Simulation summary

RbCdPdBr6 (C2) by r2SCAN+rVV10 → ΔEf -0.9 eV/atom
Sc2HgTl (Fm-3m) by r2SCAN meta-GGA → ΔEf -0.4 eV/atom